Computed values

DFT-HSE06 run on Ca6MgCd3InGa (space group I4mm) finished: cell volume V (24 atoms) = 683.7 Å³
DFT-PBE run on CCo3Mn (space group Pm-3m) finished: cell volume V (Z = 1) = 52.65 Å³, volume per atom = 10.53 Å³
PET-OMat-S (machine-learned potential) run on Ba2Fe3O8Y (space group P4/mmm) finished: cell volume V = 189.7 Å³, number of atoms in the cell = 14, volume per atom = 13.55 Å³
DFT (LDA) run on Ge2PbTe3 (space group Cm) finished: cell volume V (12 atoms) = 333.4 Å³